Simulation summary

Within r2SCAN with HSE06 band edges, a calcium-site vacancy (V_Ca) in Ca2NF (Fd-3m) is found to have a zero-phonon line energy E_ZPL for capture of an electron by the defect with charge -1 of 1.44 eV, a Franck-Condon shift dFC for capture of an electron by a center of charge -1 of 0.64 eV, an average vibrational quantum for electron capture by a centre of charge -1 of 49 meV, a Huang–Rhys factor (lower bound) for electron capture in the -1 charge state of 13.0, a classical electron capture barrier for charge state -1 of 0.26 eV and an emission peak energy for radiative electron capture in charge state -1 of 0.81 eV.
Within r2SCAN+rVV10 with HSE06 band edges, a selenium-site vacancy (V_Se) in BiSb3Se6 (P2_1/m) (site 2e at 0.59 0.25 0.91) (remark: further charges may be stable) is found to have a ZPL for capture of a valence-band hole (initial charge state 0) of 0.47 eV, a reorganization energy for hole capture by the q = 0 defect of 0.32 eV, an average vibrational quantum for hole capture by a center of charge 0 of 12 meV, a S (Huang–Rhys, lower bound) for h⁺ capture at q = 0 of 25.9 and a classical barrier ΔEb for non-radiative hole capture in the 0 charge state of 0.02 eV.